Computed values

Compound	Space group	Theory	Cell volume [Å³]	Number of atoms in the cell	Volume per atom [Å³]
O3 Sc1 V1	Pnma	r2SCAN+U	206.6	20	10.33